DFT results

Au5Sn [C2] by r²SCAN+SOC (remark: doubtful: it includes the strain energy of another functional's geometry) => enthalpy of formation 0.00 eV/atom; vs expt.: Au5Sn (ζ′, hcp, R32): formation enthalpy = -34.8 kJ/mol
RhNiAgF6 [P42nm, no. 102] by DFT-HSE06 => computed minimum direct energy gap 2.94 eV
Bi2Pt2Pd3 [C2/m, no. 12] by DFT-r2SCAN => unscreened plasma energy of the conduction electrons 4.59 eV, smallest principal value of unscreened ħω_p 3.78 eV, first (lowest) plasmon energy 10.40 eV, negative of the ratio of the real to the imaginary part of the permittivity at 633 nm 0.30, solar energy absorption of an opaque layer 36 %, T_vis of a 10 nm film 23 %
Cs2TlRhCl6 [Fm-3m] by DFT-PBEsol => static k value 11.4
Sc2C3N6 [R-3c, no. 167], N self-interstitial by r²SCAN with HSE06 band edges => zero-phonon line for hole capture in charge state -3 2.64 eV, reorganisation energy λ for hole capture by a centre of charge -3 0.56 eV, mean phonon energy E_ph for capture of a hole by the -3 charge state 77 meV, lower bound on the Huang–Rhys factor S for hole capture in charge state -3 7.4, classical hole capture barrier (q = -3) 1.90 eV, free-to-bound emission peak (radiative hole capture, initial q = -3) 2.07 eV
AlGa2BP4 [Amm2, no. 38] by DFT-r2SCAN (remark: doubtful) => static k value 10.9
Bi3AuO6 [Cmc21] by DFT-r2SCAN => electron effective mass m_e* along the a direction 0.58 m_0, electron mass parallel to the b-axis 1.2 m_0, conduction-band effective mass along c 2.0 m_0
defect chalcopyrite In2CdSe4 by r²SCAN+rVV10 => lattice thermal conductivity along the a axis at 300 K from the Boltzmann transport equation with r2SCAN 3.34 W/(m K), b-axis lattice thermal conductivity at 300 K from the Boltzmann transport equation with r2SCAN 3.34 W/(m K), c-axis κ_lat at 300 K from first-principles Boltzmann transport (r²SCAN) 4.23 W/(m K), r2SCAN BTE mean free path Λ_50 at 50% thermal conductivity accumulation at 300 K 59.0 nm, average lattice thermal conductivity κ_L at 300 K without isotope scattering (Boltzmann transport equation, r2SCAN) 3.69 W/(m K), r2SCAN BTE 4ph share of heat-carrying phonon scattering at T = 300 K 13.8 %
Mn2Ba2O5 [C2, no. 5] by DFT-r2SCAN => magnetic moment 0.00 Bohr magnetons per atom
PbCrO4B [Pnma, no. 62], at 300 K by r²SCAN+U => upper cut-off frequency enclosing 50% of the integrated spectral thermal conductivity κ(ω) for 100 nm grains 58 cm^-1, upper cut-off frequency enclosing 90% of the integrated spectral thermal conductivity κ(ω) for 100 nm grains 306 cm^-1
AgY2Mg [P4mm, no. 99] by vdW-DF (remark: doubtful: it includes the strain energy of another functional's geometry) => enthalpy of formation -0.14 eV/atom
Bi2Si2O7 [C2/m], F on O's site, site 8j at 0.25 0.15 0.25, in the growth that favours it most by r²SCAN with HSE06 band edges (remark: further charges may be stable) => formation energy at the VBM for charge state +1 -1.81 eV, formation energy at the VBM for charge state 0 0.74 eV, formation energy at the VBM for charge state -1 4.42 eV
breyite (CaSiO3) by DFT-r2SCAN => shear modulus of elasticity 43 GPa, elastic modulus 110 GPa
In2Pd9Sb [P4/mmm, no. 123], Zn-on-In substitution, 1 in 8 by DFT-PBEsol => mean density of states in a window of roughly ±0.4 eV centred on E_F 0.631 states/eV per atom
YPdSn [Pnma], Pd and Sn on each other's sites, charge: 0 by DFT-r2SCAN => ΔE for site exchange of a nearby atom pair 1.71 eV
Ag2NiGaF7 [Imma], (011) surface, ending in F (out of 3 F) over F, 2 F, AgNi2Ga, 2 F, F, 3 F and F, from the bulk band edges by DFT-HSE06 => E_vac − E_CBM 5.02 eV